DFT results

When Zn2MnF6 (R3) is calculated with r2SCAN+U, the shear modulus is 25.0 GPa, the Young's modulus is 65.6 GPa, the Poisson's ratio is 0.31, the density is 4.28 g/cm3, the bulk modulus B is 58.5 GPa and the universal elastic anisotropy index is 0.23.
We ran r²SCAN on Zr₂BaSi₂O (Pmmn, #59) and found that its shear modulus is 60 GPa and its Young's modulus is 151 GPa.
We ran r²SCAN on Pt12In3Ga (P4/mmm) and found that its shear modulus is 68.8 GPa, its Young's modulus is 187 GPa, its Poisson's ratio is 0.36, its density is 18 g/cm3, its bulk modulus B is 224 GPa and its universal elastic anisotropy index is 0.38.
When CaAu2Bi (Fm-3m) is calculated with r²SCAN, the shear modulus is 10.4 GPa, the Young's modulus is 29.9 GPa, the Poisson's ratio is 0.43, the density is 11.6 g/cm3, the bulk modulus B is 71.7 GPa and the universal elastic anisotropy index is 8.9.
We ran r2SCAN+U+rVV10 on Mn3WO6 (R-3) and found that its shear modulus is 49 GPa and its Young's modulus is 131 GPa.
We ran r²SCAN on MnRh6Pd (P4/mmm) and found that its shear modulus is 116 GPa, its Young's modulus is 299 GPa, its Poisson's ratio is 0.29, its density is 11.7 g/cm3, its bulk modulus B is 234 GPa and its universal elastic anisotropy index is 0.51.
We ran r²SCAN on NbV4Ru5 (P4/mmm) and found that its shear modulus is 97.4 GPa, its Young's modulus is 259 GPa, its Poisson's ratio is 0.33, its density is 9.58 g/cm3, its bulk modulus B is 252 GPa and its universal elastic anisotropy index is 0.05.
When Sn₄AuCo (P4/mmm, #123) is calculated with r²SCAN, the shear modulus is 23.6 GPa, the Young's modulus is 64.5 GPa, the Poisson's ratio is 0.36, the density is 9.09 g/cm3, the bulk modulus B is 79.7 GPa and the universal elastic anisotropy index is 0.47.
We ran r²SCAN on Hg₂AgPO₄ (Pbam, #55) and found that its shear modulus is 26.0 GPa, its Young's modulus is 69.4 GPa, its Poisson's ratio is 0.34, its density is 8.02 g/cm3, its bulk modulus B is 62.3 GPa and its universal elastic anisotropy index is 1.3.
When NiAs-type SnIr is calculated with r²SCAN, the shear modulus is 63.4 GPa, the Young's modulus is 169 GPa, the Poisson's ratio is 0.34, the density is 13.3 g/cm3, the bulk modulus B is 171 GPa and the universal elastic anisotropy index is 1.6.
We ran r²SCAN on Ga₂CuRhLa (P4/nmm, #129) and found that its shear modulus is 44.4 GPa, its Young's modulus is 117 GPa, its Poisson's ratio is 0.31, its density is 8.00 g/cm3, its bulk modulus B is 103 GPa and its universal elastic anisotropy index is 0.22.
When TiTaNb4Mn9Sn5 (I-4) is calculated with r²SCAN, the shear modulus is 49 GPa and the Young's modulus is 130 GPa.
We ran r²SCAN on Al₅RhFe₄ (Pmmm, #47) and found that its shear modulus is 88.3 GPa, its Young's modulus is 220 GPa, its Poisson's ratio is 0.25, its density is 6.06 g/cm3, its bulk modulus B is 141 GPa and its universal elastic anisotropy index is 2.0.
We ran r2SCAN+rVV10 on HfCuKS₃ (Cmcm, #63) and found that its shear modulus is 32 GPa and its Young's modulus is 79 GPa.
We ran r²SCAN on Rh₇W (Fm3̄m, #225) and found that its shear modulus is 171 GPa, its Young's modulus is 431 GPa, its Poisson's ratio is 0.26, its density is 13.5 g/cm3, its bulk modulus B is 296 GPa and its universal elastic anisotropy index is 0.28.
We ran r²SCAN on TiMg₁₆Sr₇O₂₄ (Fmm2, #42) and found that its shear modulus is 71 GPa and its Young's modulus is 176 GPa.
We ran r²SCAN on Al₂₁Pt₈ (I4₁/a, #88) and found that its shear modulus is 71.3 GPa, its Young's modulus is 184 GPa, its Poisson's ratio is 0.29, its density is 7.87 g/cm3, its bulk modulus B is 146 GPa and its universal elastic anisotropy index is 0.02.
We ran r²SCAN on Hf2N2Cl (P-3m1) and found that its shear modulus is 29 GPa and its Young's modulus is 81 GPa.
When NbFeTe₃ (P2₁/m, #11) is calculated with r2SCAN+rVV10, the shear modulus is 20.8 GPa, the Young's modulus is 49.9 GPa, the Poisson's ratio is 0.20, the density is 6.59 g/cm3, the bulk modulus B is 24.9 GPa and the universal elastic anisotropy index is 1.3.
When MgKSb (P4/nmm, #129) is calculated with r²SCAN, the shear modulus is 16 GPa and the Young's modulus is 40 GPa.
When Li2CuSb (F-43m) is calculated with GGA-PBEsol, the shear modulus is 39 GPa and the Young's modulus is 97 GPa.
When Cr₅C₂ (C2/c, #15) is calculated with r²SCAN, the shear modulus is 135 GPa, the Young's modulus is 321 GPa, the Poisson's ratio is 0.19, the density is 6.96 g/cm3, the bulk modulus B is 167 GPa and the universal elastic anisotropy index is 0.58.
When Sr2NbO3N (Cmcm) is calculated with r²SCAN, the shear modulus is 72.4 GPa, the Young's modulus is 184 GPa, the Poisson's ratio is 0.27, the density is 5.29 g/cm3, the bulk modulus B is 132 GPa and the universal elastic anisotropy index is 0.13.
When rutile tellurium dioxide is calculated with r2SCAN+rVV10, the shear modulus is 48 GPa and the Young's modulus is 131 GPa. Experiment gives TeO2 (amorphous) a Young's modulus of 50.7 GPa (298 K, ultrasonic). Experiment gives TeO2 (tetragonal, P41212) a shear modulus of 20.15 GPa (298 K, Hill average from single-crystal constants, ultrasonic pulse).